Simulation summary

Mn2TcO6 (P-31m) by r2SCAN meta-GGA -> highest magnetic moment on any atom 2.38 μ_B, spontaneous magnetization 0.00 T, min(E_non-FM) − EFM -88 meV per magnetic atom
BaYCuSe3 (Cmcm), -2% biaxial strain in the (001) plane by r2SCAN meta-GGA -> calculated lowest direct bandgap 1.402 eV